First-principles data

Sr2ZnAsP (No. 36), 600 K | r²SCAN+rVV10 | median speed (heat carriers along the worst direction) 1.9 km/s | median lifetime (heat carriers along the worst direction) 3.6 ps
erbium beryllium chromium sulfide Er3BeCrS7 (No. 173), 600 K | DFT-r2SCAN | median speed (heat carriers along the best direction) 2.0 km/s | median lifetime (heat carriers along the best direction) 4.7 ps
NaYS2 (sodium yttrium sulfide) (No. 166), 300 K | DFT-r2SCAN | median speed (heat carriers along the worst direction) 1.9 km/s | median lifetime (heat carriers along the worst direction) 12 ps
BaPdTeO6 (P312), at 300 K | DFT-r2SCAN | median speed (heat carriers along the best direction) 2.0 km/s | median lifetime (heat carriers along the best direction) 11 ps
Na2PtTeO6 (No. 163), 300 K | DFT-r2SCAN | median speed (heat carriers along the worst direction) 1.9 km/s | median lifetime (heat carriers along the worst direction) 14 ps
Sr2OI2 (No. 72), 300 K | r²SCAN+rVV10 | median speed (heat carriers along the best direction) 1.6 km/s | median lifetime (heat carriers along the best direction) 2.0 ps
BiVO4 (bismuth vanadate) (No. 60), 300 K | DFT-r2SCAN | median speed (heat carriers along the best direction) 1.5 km/s | median lifetime (heat carriers along the best direction) 0.63 ps
iron gold oxide FeAu3O6 (No. 12), 300 K | r²SCAN+U | median speed (heat carriers along the worst direction) 1.3 km/s | median lifetime (heat carriers along the worst direction) 17 ps
α-copper pyrophosphate, 300 K | DFT-r2SCAN | median speed (heat carriers) 2.8 km/s
LaAsO3 (P21/c), at 300 K | DFT-r2SCAN | median speed (heat carriers along the worst direction) 1.7 km/s | median lifetime (heat carriers along the worst direction) 9.7 ps
Ca2MoF8 (C2/m), at 300 K | r²SCAN+U | median speed (heat carriers along the worst direction) 1.8 km/s | median lifetime (heat carriers along the worst direction) 9.9 ps
cesium platinum sulfide Cs2Pt3S4 (No. 69), 600 K | r²SCAN+rVV10 | median speed (heat carriers along the best direction) 1.4 km/s | median lifetime (heat carriers along the best direction) 4.7 ps
Bi2Se2S (No. 166), 300 K | r²SCAN+rVV10 | median speed (heat carriers along the best direction) 1.3 km/s | median lifetime (heat carriers along the best direction) 18 ps
Ca2BN2F (No. 62), 300 K | DFT-r2SCAN | median speed (heat carriers along the worst direction) 2.1 km/s | median lifetime (heat carriers along the worst direction) 4.8 ps
BaBiBO4 (barium bismuth oxyborate) (No. 11), 300 K | DFT-r2SCAN | median speed (heat carriers along the worst direction) 1.0 km/s | median lifetime (heat carriers along the worst direction) 7.2 ps
BaNb2O6 (barium metaniobate) (No. 12), 300 K | DFT-r2SCAN | median speed (heat carriers along the best direction) 2.3 km/s | median lifetime (heat carriers along the best direction) 2.2 ps
magnesium cobalt manganese oxide MgCo3MnO8 (No. 5), 600 K | r²SCAN+U | median speed (heat carriers along the worst direction) 2.4 km/s | median lifetime (heat carriers along the worst direction) 5.2 ps
cesium palladium telluride CsPdTe (No. 12), 300 K | r²SCAN+rVV10 | median speed (heat carriers along the worst direction) 0.98 km/s | median lifetime (heat carriers along the worst direction) 11 ps
potassium zinc antimonide KZnSb (No. 194), 300 K | r²SCAN+rVV10 | median speed (heat carriers along the best direction) 1.8 km/s | median lifetime (heat carriers along the best direction) 10 ps
barium chromium oxide BaCr2O4 (No. 59), 300 K | r²SCAN+U | median speed (heat carriers along the worst direction) 2.9 km/s | median lifetime (heat carriers along the worst direction) 20 ps
rhombohedral Bi2Te3 (R-3m), at 300 K | r²SCAN+rVV10 | median speed (heat carriers along the worst direction) 0.71 km/s | median lifetime (heat carriers along the worst direction) 46 ps
BaGd2O4 (Pnma), at 300 K | DFT-r2SCAN | median speed (heat carriers along the worst direction) 1.9 km/s | median lifetime (heat carriers along the worst direction) 20 ps
CaSnI4 (C2/m), at 300 K | r²SCAN+rVV10 | median speed (heat carriers along the best direction) 1.1 km/s | median lifetime (heat carriers along the best direction) 7.3 ps
MnBO3 (C2/c), at 600 K | r²SCAN+U | median speed (heat carriers along the worst direction) 2.4 km/s | median lifetime (heat carriers along the worst direction) 2.3 ps